Computed values

According to r²SCAN, CuMn4InSe8 (F-43m) has a density of states at the Fermi energy of 0.38 per eV per atom. At the r²SCAN level, Ca2 Pt2 Sr3 (C2/c) shows a density of states at the Fermi energy of 0.52 per eV per atom. At the r²SCAN level, Mo4 Ti4 V3 (C2/m) shows a density of states at the Fermi energy of 0.93 per eV per atom. At the r²SCAN level, Al9 Ca2 Pd3 (Cmcm) shows a density of states at the Fermi energy of 0.17 per eV per atom. At the r²SCAN level, ZrRhAl (Pnma) shows a density of states at the Fermi energy of 0.52 per eV per atom. According to r²SCAN, Mg1 Mn2 Ni9 (P4/mmm) has a density of states at the Fermi energy of 0.54 per eV per atom. According to r²SCAN, CaCu6Ga2 (P4/mmm) has a density of states at the Fermi energy of 0.34 per eV per atom. According to r²SCAN, Pd2 Pt1 Rh1 (P4/mmm) has a density of states at the Fermi energy of 1.30 per eV per atom. According to r²SCAN, BaPd2Ge (R-3m) has a density of states at the Fermi energy of 0.57 per eV per atom. At the r²SCAN level, Ba2 Ge2 Sn1 (Cmmm) shows a density of states at the Fermi energy of 0.35 per eV per atom. According to r²SCAN, O2 Zr3 (R-3c) has a density of states at the Fermi energy of 0.16 per eV per atom. At the r²SCAN level, Mo1 Ni4 Rh1 (F-43m) shows a density of states at the Fermi energy of 0.85 per eV per atom. According to r²SCAN, Pt6Zn5Ge (Immm) has a density of states at the Fermi energy of 0.26 per eV per atom. At the r²SCAN level, Al4 Ca1 Pt2 (Pnma) shows a density of states at the Fermi energy of 0.35 per eV per atom. According to r²SCAN, Ba2Pt2GaSn3 (Cm) has a density of states at the Fermi energy of 0.38 per eV per atom. According to r²SCAN, NiIrTe6 (R-3) has a density of states at the Fermi energy of 0.56 per eV per atom. At the r²SCAN level, Ag2 Sc3 Zn7 (R-3m) shows a density of states at the Fermi energy of 0.61 per eV per atom. According to r²SCAN, Cr5 Ge2 Mo1 (P-4m2) has a density of states at the Fermi energy of 0.70 per eV per atom. According to r²SCAN, Co1 Ge1 Zr1 (Pnma) has a density of states at the Fermi energy of 0.64 per eV per atom. According to r²SCAN, Co2 N1 Ti6 (P21/c) has a density of states at the Fermi energy of 0.74 per eV per atom. At the r²SCAN level, Ir1 Mn1 Si1 (Pnma) shows a density of states at the Fermi energy of 0.050 per eV per atom. According to r²SCAN, Al2 Ca3 Ge3 (Cmcm) has a density of states at the Fermi energy of 0.053 per eV per atom. According to r²SCAN+U+rVV10, I6 Ni1 Pd2 (C2/m) has a density of states at the Fermi energy of 0.082 per eV per atom. According to r²SCAN, Ge1 Hf1 Ru1 (P-62m) has a density of states at the Fermi energy of 0.36 per eV per atom. At the r²SCAN level, Pd2 Si1 Sr1 (Cmcm) shows a density of states at the Fermi energy of 0.38 per eV per atom. According to r²SCAN, Ba2 Ga5 Ge3 (P-4m2) has a density of states at the Fermi energy of 0.25 per eV per atom. At the r²SCAN level, Cu1 Ge2 Nb1 (P4/nmm) shows a density of states at the Fermi energy of 0.26 per eV per atom. According to r²SCAN, PaAs2 (P4/nmm) has a density of states at the Fermi energy of 0.61 per eV per atom. According to r²SCAN, Cr2 Fe1 Mn1 N1 (P4/mmm) has a density of states at the Fermi energy of 0.48 per eV per atom. According to r²SCAN, Ag1 In8 Mg5 (I-4) has a density of states at the Fermi energy of 0.34 per eV per atom. According to r²SCAN, Al1 Fe8 Hf3 (R3m) has a density of states at the Fermi energy of 0.41 per eV per atom. At the r²SCAN level, La4 Ni1 Sb1 (P21/m) shows a density of states at the Fermi energy of 0.77 per eV per atom.